Simulation summary

crystal  symmetry  method  result
C8H7BrClNO  P21/c  r²SCAN+rVV10  hole mass along the b-axis 1.2 m_0; hole effective mass along [100] 8.7 m_0
Cl5K2Mn  I4mm  r²SCAN+U+rVV10  in-plane (ab) hole effective mass 3.1 m_0; m*h,∥c 1.6 m_0
CaLaAl3O7  P21  r2SCAN  valence-band hole effective mass at an angle of 7° to a 3.6 m_0; hole effective mass at 7° from the c* axis 9.0 m_0; hole mass along the b-axis 15 m_0
LiBH4 (lithium borohydride)  Ama2  r2SCAN  m*h,∥c 1.4 m_0; hole mass along the b-axis 2.0 m_0; hole effective mass along [100] 3.7 m_0
CaF6Mn  R-3  r²SCAN+U  in-plane (ab) hole effective mass 7.3 m_0; m*h,∥c 6.9 m_0
C6H13NO2  P1  r²SCAN+rVV10  hole effective mass mh* at 3° from [010] 2.4 m_0; m* of holes at 10° from the normal to (100) 16 m_0
Ag2CdS3SeSn  Cm  r²SCAN+rVV10  hole mass along the b-axis 0.35 m_0; hole effective mass at 5° from the c* axis 1.0 m_0; valence-band hole effective mass at an angle of 5° to a 3.1 m_0
O5SiV2  Fddd  r²SCAN+U  hole effective mass along [100] 1.9 m_0; hole mass along the b-axis 2.3 m_0; m*h,∥c 2.4 m_0
ordered HgI0.5Br1.5  Pmm2  r²SCAN+rVV10  hole effective mass along [100] 0.47 m_0; m*h,∥c 11 m_0; hole mass along the b-axis 42 m_0
Cl8H2PtSr  P-1  r²SCAN+rVV10  hole mass 5° off the (010) normal 1.5 m_0; valence-band hole effective mass at an angle of 7° to a 6.5 m_0; hole effective mass at 5° from the c* axis 26 m_0
CoH6RbZn  P312  r2SCAN  in-plane (ab) hole effective mass 5.8 m_0; m*h,∥c 18 m_0
RbGeBr3  Pna21  r²SCAN+rVV10  m*h,∥c 0.30 m_0; hole effective mass along [100] 0.36 m_0; hole mass along the b-axis 0.39 m_0
F10K4ORu2  I4/mmm  r2SCAN  in-plane (ab) hole effective mass 8.9 m_0
C9H16O4  P-1  r²SCAN+rVV10  hole effective mass along [100] 14 m_0
Ba3O7Ti2  I4/mmm  r2SCAN  in-plane (ab) hole effective mass 4.0 m_0; m*h,∥c 7.0 m_0
Cl8Li5Ni  Cmmm  r²SCAN+U  hole mass along the b-axis 6.4 m_0; hole effective mass along [100] 15 m_0; m*h,∥c 20 m_0
C6H16Cl2N2  P21/c  r²SCAN+rVV10  hole effective mass at 9° from the c axis 1.7 m_0; m* of holes at 9° from the normal to (100) 7.7 m_0; hole mass along the b-axis 11 m_0
KNd(SO4)2·H2O  P21/c  r2SCAN  hole mass along the b-axis 15 m_0; hole mass along an axis tilted 12° from [101] 15 m_0; hole mass along an axis tilted 10° from [10−1] 32 m_0
C12H16O3  P-1  r²SCAN+rVV10  valence-band hole effective mass at an angle of 10° to a 16 m_0; hole effective mass mh* at 13° from [010] 27 m_0
Ag3As2Na2Rb  R-3m  r²SCAN+rVV10  in-plane (ab) hole effective mass 0.34 m_0; m*h,∥c 0.83 m_0
Cs2H4Hg2Pd  I4/mmm  r2SCAN  in-plane (ab) hole effective mass 6.1 m_0; m*h,∥c 0.045 m_0
BiFeO5V  P-1  r²SCAN+U  hole effective mass at 6° from the c axis 10 m_0; hole effective mass mh* at 13° from [010] 16 m_0
chiolite (Al3F14Na5)  -  r2SCAN  m*h,∥c 4.2 m_0
CuGe4Ho2O12  P-1  r2SCAN  m* of holes at 28° from the normal to (100) 2.4 m_0; hole mass along an axis tilted 15° from [10−1] 2.7 m_0; hole effective mass mh* at 16° from [010] 24 m_0